{"formula": "tetragonal LiTi2Si2", "sg": "P4/mbm", "xc": "r2SCAN meta-GGA", "net magnetic moment [μB/atom]": 0.0}
{"formula": "monoclinic Sc2Fe2Ge2C", "sg": "C2/m", "xc": "r2SCAN meta-GGA", "net magnetic moment [μB/atom]": 0.0}